crystal & symmetry & functional & result \\
\hline
trigonal BiGeSbO6 & P-31c & r²SCAN & O-site Vzz -9.57 ×10²¹ V/m²; quadrupole asymmetry parameter for oxygen 0.35; size of the O NMR quadrupolar coupling CQ 5.92 MHz; highest NQR transition frequency for O 1.74 MHz \\
hexagonal Ti4AlC2Bi & P-6m2 & r²SCAN & Bi-site Vzz -57.8 ×10²¹ V/m²; quadrupole asymmetry parameter for bismuth 0.00; size of the Bi NMR quadrupolar coupling CQ 590 MHz; highest NQR transition frequency for Bi 98.3 MHz \\